Computed values

Formula, Symmetry, Theory, States at the Fermi level [per eV per atom]
tetragonal Cu2RuZr3, "P4/mmm, no. 123", r2SCAN, 0.61
tetragonal B4HoNi, "I4/mmm, no. 139", r2SCAN, 0.28
Fe4RhPd, F-43m, r2SCAN, 0.48
Zr2MnNi2, Immm, r2SCAN, 0.87